InAlPSb in R3m, no. 160, -1.2% uniaxial deformation along [11̄00] | r²SCAN | lowest zone-center optical phonon frequency (negative if imaginary) 32.50 cm-1
Pmmn RuB2(100) on P6422 TaSi2(0001) | r²SCAN+rVV10 | interfacial work of separation 3.93 J/m2 | shortest interfacial contact distance 2.13 Å | contact potential difference Φ(RuB₂) − Φ(TaSi₂) 0.841 eV
rosiaite-type MnSb₂O₆, (0001) surface plane | r²SCAN | specific surface energy 0.7 J/m2
RbEu₃F₁₀ in Fm3̄m, no. 225 | r²SCAN and HSE06 | highest LO frequency of the IR-active modes 518 cm-1